{"formula": "tetragonal ordered MgS0.5Se0.25Te0.25", "sg": "I-42m, #121", "xc": "r²SCAN", "remark": "without LO-TO splitting", "highest-frequency Γ mode without LO–TO splitting [cm⁻¹]": 318}
{"formula": "orthorhombic Ca6CuGa5", "sg": "Cmmm, #65", "xc": "r²SCAN", "elastic stiffness C11 [GPa]": 84.8, "elastic stiffness C12 [GPa]": 4.7, "elastic stiffness C13 [GPa]": 38.4, "elastic stiffness C22 [GPa]": 86.8, "elastic stiffness C23 [GPa]": 34.8, "elastic stiffness C33 [GPa]": 53.8}
{"formula": "LiNiF4", "sg": "C2/m", "xc": "r2SCAN+U", "separation of the two highest valence bands in the VBM spin channel [eV]": 0.14}
{"formula": "rhombohedral KScSeTe", "sg": "R3m, #160", "case": "at T = 600 K", "xc": "r2SCAN+rVV10", "50% quantile of the κL-weighted phonon frequency distribution [cm⁻¹]": 64, "90% quantile of the κL-weighted phonon frequency distribution [cm⁻¹]": 138}
{"formula": "cubic CoHfIrZn", "sg": "F-43m, #216", "xc": "r²SCAN", "shear modulus [GPa]": 64.1, "tensile modulus [GPa]": 172, "Poisson's ratio ν": 0.34, "density [g cm⁻³]": 14, "bulk modulus B [GPa]": 180, "universal anisotropy index A^U": 1.2}
{"formula": "orthorhombic CsCuMo3O10", "sg": "Pnma, #62", "xc": "r2SCAN+U", "V/N [Å3/atom]": 15.5}
{"formula": "Dy2Si2O7", "sg": "P-1", "xc": "r2SCAN shifted to the HSE06 gap", "remark": "4f levels left out", "photon energy at which the direct absorption coefficient reaches 1 μm⁻¹ [eV]": 7.00, "calculated offset of the absorption onset above the band gap [eV]": 0.53, "photon energy at which the direct absorption coefficient reaches 10 μm⁻¹ [eV]": 7.67, "α at 589 nm (direct transitions only) [per μm]": 0.00, "ideal solar cell efficiency for a 0.5 μm thick absorber with direct absorption only [%]": 0.0}
{"formula": "La4Bi2SbN2", "sg": "C2/m", "xc": "r2SCAN+rVV10", "interband imaginary permittivity ε″ at 0.5 eV": 2.5, "interband imaginary permittivity ε″ at 0.75 eV": 5.2, "interband imaginary permittivity ε″ at 1 eV": 6.8, "interband imaginary permittivity ε″ at 1.25 eV": 6.1, "interband imaginary permittivity ε″ at 1.5 eV": 11, "interband imaginary permittivity ε″ at 2 eV": 16}
{"formula": "LaSc5SiSe3S2", "sg": "Cm", "xc": "PET-OMat-S (machine-learned potential)", "Hill shear modulus [GPa]": 41.82, "isotropic Young's modulus in the Voigt–Reuss–Hill (VRH) scheme [GPa]": 106.4, "Voigt-Reuss-Hill Poisson ratio ν_VRH": 0.272, "speed of sound (longitudinal, polycrystalline) [km/s]": 5.426, "vt (polycrystal) [km/s]": 3.036, "Debye temperature from elastic constants [K]": 363.9}
{"formula": "orthorhombic CsHO5Si2", "sg": "Pnma, #62", "case": "hole transport", "xc": "r2SCAN + SOC", "remark": "The holes are so heavy that they may hop rather than move in bands, which the calculation assumes", "maximum PF/τ at room temperature [×10¹⁰ W/(m K² s)]": 6.7}
{"formula": "trigonal HfMnZn2", "sg": "P3m1, #156", "xc": "r²SCAN", "E_form [eV atom⁻¹]": -0.15}
{"formula": "tetragonal BiO8V2Y", "sg": "I-4m2, #119", "case": "at T = 300 K", "xc": "r²SCAN", "phonon thermal conductivity in the a direction inside one 100 nm grain [W/(m·K)]": 2.2, "intragrain lattice thermal conductivity along b for a grain size of 100 nm [W/(m·K)]": 2.2, "grain-interior phonon thermal conductivity parallel to c at 100 nm grain size [W/(m·K)]": 3.3}
{"formula": "monoclinic GaInO4Zn", "sg": "P2/m, #10", "case": "Zn_{Ga}–Sn_{In}, compositionally ordered alloy", "xc": "r²SCAN", "lowest energy found at a separation of 4.9 Å relative to the nearest-neighbor pair (charge state 0) [eV]": 0.05, "lowest energy found at a separation of 4.91 Å relative to the nearest-neighbor pair (charge state 0) [eV]": 0.04}
{"formula": "orthorhombic CdFH", "sg": "Fmmm, #69", "xc": "HSE", "calculated electronic band gap [eV]": 0.96}
{"formula": "tetragonal Al3Ga4Sr", "sg": "P4/mmm, #123", "xc": "r²SCAN", "V/N [Å3/atom]": 20.9}
{"formula": "tetragonal CuF6NiRh", "sg": "P42nm, #102", "xc": "r2SCAN+U", "linear pressure coefficient of Eg [meV/GPa]": -22.6, "calculated dE_g/d ln V [eV]": 2.50, "calculated direct-gap volume deformation potential aV [eV]": 0.62, "normalized volume derivative of the magnetic moment, (V/M)(dM/dV)": -1.63, "bulk modulus B [GPa]": 110}